Computed values

| formula | space group | theory | result |
|---|---|---|---|
| V₇Cr | I4/mmm, No. 139 | hybrid DFT (HSE06) | cell volume (16 atoms) 204.0 Å³ |
| orthorhombic-I hafnium oxide | Pbca, No. 61 | DFT-PBEsol | cell volume (Z = 8) 262.8 Å³; volume per atom 10.95 Å³ |
| Ba₂SrO₃ | Immm, No. 71 | DFT-PBEsol | cell volume (12 atoms) 232.7 Å³ |
| PtCoPd | I4mm | MACE-MPA-0 (machine-learned potential) | cell volume 85.18 Å³; number of formula units Z 2; volume per atom 14.20 Å³ |